Within r2SCAN, RuZn2 (space group I41/amd) is found to have a spectral position of the reflectivity minimum of 610 nm and a R at the reflectance dip of 45 %. Mn$_2$U$_2$C$_3$ (space group C2/m) was studied in r2SCAN, where its average interband ε$_2$ from 800 to 2500 nm equals 49.9, its spectrally averaged (700–1350 nm) volume-normalised absorption of a small nanosphere in water equals 3.7 μm² per μm³ and its spectrally averaged (400–700 nm) volume-normalised absorption of a small nanosphere in water equals 13.2 μm² per μm³.